triclinic C8H20Br2CoO6 [P-1] by r2SCAN+rVV10 => C_v(50 K) 92 J/(mol K), C_v(100 K) 170 J/(mol K), C_v(200 K) 266 J/(mol K), C_v(298 K) 348 J/(mol K), C_v(600 K) 555 J/(mol K), C_v(1000 K) 699 J/(mol K)
trigonal Mo4Co3Ir3 [P3m1] by PBEsol+DMFT => γ 55.42 mJ/(mol K²)